Computed values

IrPTe (space group P213)
functional: PET-OMAD-S (machine-learned potential)
longitudinal wave velocity of the polycrystalline aggregate: 5.229 km s⁻¹
speed of sound (shear waves, polycrystal): 3.028 km s⁻¹
elastic-constant Debye temperature T<sub>D</sub>: 379.6 K

UCoSb (space group F-43m)
functional: MACE-MPA-0 (machine-learned potential)
longitudinal wave velocity of the polycrystalline aggregate: 4.243 km s⁻¹
speed of sound (shear waves, polycrystal): 2.342 km s⁻¹
elastic-constant Debye temperature T<sub>D</sub>: 281.6 K

CrGaNbVO<sub>8</sub> (space group Cm)
functional: DFT-PBEsol
longitudinal wave velocity of the polycrystalline aggregate: 5.959 km s⁻¹
speed of sound (shear waves, polycrystal): 3.321 km s⁻¹
elastic-constant Debye temperature T<sub>D</sub>: 481.9 K

SrCu2 (space group Fd-3m)
functional: PET-MAD-S 1.6 (machine-learned potential)
longitudinal wave velocity of the polycrystalline aggregate: 3.491 km s⁻¹
speed of sound (shear waves, polycrystal): 1.603 km s⁻¹
elastic-constant Debye temperature T<sub>D</sub>: 201.3 K

Hf<sub>4</sub>Zr<sub>2</sub>CO<sub>2</sub> (space group C2/m)
functional: DFT-PBEsol
longitudinal wave velocity of the polycrystalline aggregate: 5.019 km s⁻¹
speed of sound (shear waves, polycrystal): 2.647 km s⁻¹
elastic-constant Debye temperature T<sub>D</sub>: 353.9 K

ZnGa2STe2Se (space group P1)
functional: DFT-PBEsol
longitudinal wave velocity of the polycrystalline aggregate: 3.675 km s⁻¹
speed of sound (shear waves, polycrystal): 2.107 km s⁻¹
elastic-constant Debye temperature T<sub>D</sub>: 235.4 K

IrPdIn (space group C2/m)
functional: DFT-PBEsol
longitudinal wave velocity of the polycrystalline aggregate: 4.467 km s⁻¹
speed of sound (shear waves, polycrystal): 2.138 km s⁻¹
elastic-constant Debye temperature T<sub>D</sub>: 284.6 K

Co<sub>2</sub>TaAl (space group P4/mmm), on the lattice of Ti2TaAl
functional: DFT-r2SCAN
longitudinal wave velocity of the polycrystalline aggregate: 3.625 km s⁻¹
speed of sound (shear waves, polycrystal): 2.434 km s⁻¹
elastic-constant Debye temperature T<sub>D</sub>: 308.3 K